DFT results

DFT (r2SCAN) run on Ti₃₉Al₃₀W₂₅Ta₆ metallic glass (at.%) (remark: a learned potential made the glass; some cells are partly ordered) finished: states at Fermi level = 0.78 per eV per atom, bare Sommerfeld coefficient = 2.2 ×10⁻⁴ k_B/K per atom
DFT (r2SCAN) run on Zr₆₃Ti₃₇ metallic glass (at.%) (remark: a learned potential made the glass; some cells are partly ordered) finished: states at Fermi level = 1.2 per eV per atom, bare Sommerfeld coefficient = 3.5 ×10⁻⁴ k_B/K per atom
DFT (r2SCAN) run on amorphous Ti50Cu50 (remark: a learned potential made the glass) finished: states at Fermi level = 0.89 per eV per atom, bare Sommerfeld coefficient = 2.5 ×10⁻⁴ k_B/K per atom
DFT (r2SCAN) run on W₇₈Ca₂₂ metallic glass (at.%) (remark: a learned potential made the glass; the alloy has partly unmixed) finished: states at Fermi level = 0.77 per eV per atom, bare Sommerfeld coefficient = 2.2 ×10⁻⁴ k_B/K per atom
r²SCAN+U run on Sr₃TiTa₂O₉ in C2/m, #12 finished: states at Fermi level = 0.14 per eV per atom, unenhanced Sommerfeld coefficient = 5.0 mJ/(mol K²), density = 7.00 g/cm³, formation energy with spin-orbit coupling = -3.341 eV/atom
r²SCAN+U run on Ce6PaO12 in R-3 finished: states at Fermi level = 0.96 per eV per atom, unenhanced Sommerfeld coefficient = 43.1 mJ/(mol K²), density = 6.92 g/cm³, states at Fermi level with spin-orbit coupling = 0.96 per eV per atom
DFT (r2SCAN) run on amorphous W69Y31 (remark: a learned potential made the glass) finished: states at Fermi level = 0.86 per eV per atom, bare Sommerfeld coefficient = 2.4 ×10⁻⁴ k_B/K per atom
r²SCAN+U run on rutile MoO₂ in P4₂/mnm, #136 finished: states at Fermi level = 0.10 per eV per atom, unenhanced Sommerfeld coefficient = 0.69 mJ/(mol K²), density = 6.13 g/cm³; vs measured: MoO2 (monoclinic (distorted rutile), P21/c): density = 6.5 g/cm³
DFT (r2SCAN) run on amorphous Ni69La25P6 (remark: a learned potential made the glass) finished: states at Fermi level = 0.69 per eV per atom, bare Sommerfeld coefficient = 1.9 ×10⁻⁴ k_B/K per atom
DFT (r2SCAN) run on a-Ni₅₀B₄₀Mo₁₀ (remark: a learned potential made the glass) finished: states at Fermi level = 0.47 per eV per atom, bare Sommerfeld coefficient = 1.3 ×10⁻⁴ k_B/K per atom
DFT (r2SCAN) run on a-Ta₅₀N₃₀Si₂₀ (remark: a learned potential made the glass) finished: states at Fermi level = 0.36 per eV per atom, bare Sommerfeld coefficient = 1.03 ×10⁻⁴ k_B/K per atom
DFT (r2SCAN) run on W₇₆Si₂₄ metallic glass (at.%) (remark: a learned potential made the glass) finished: states at Fermi level = 0.54 per eV per atom, bare Sommerfeld coefficient = 1.6 ×10⁻⁴ k_B/K per atom
r²SCAN+U run on Tl₂Ra₂Ca₂Cu₃O₁₀ in Imm2, #44 finished: states at Fermi level = 0.03 per eV per atom, unenhanced Sommerfeld coefficient = 1.5 mJ/(mol K²), density = 7.71 g/cm³, formation energy with spin-orbit coupling = -1.777 eV/atom, states at Fermi level with spin-orbit coupling = 0.03 per eV per atom
r²SCAN+U run on Sr₆Co₂RuO₁₂ in C2/m, #12 finished: states at Fermi level = 0.19 per eV per atom, unenhanced Sommerfeld coefficient = 9.2 mJ/(mol K²), density = 5.59 g/cm³
DFT (r2SCAN) run on amorphous Ni54Pt28Al18 (remark: a learned potential made the glass; some cells are partly ordered) finished: states at Fermi level = 1.2 per eV per atom, bare Sommerfeld coefficient = 3.4 ×10⁻⁴ k_B/K per atom
r²SCAN+U run on Rb₃Cu₂NiCl₉ in P3̄m1, #164 finished: states at Fermi level = 0.15 per eV per atom, unenhanced Sommerfeld coefficient = 5.4 mJ/(mol K²), density = 3.66 g/cm³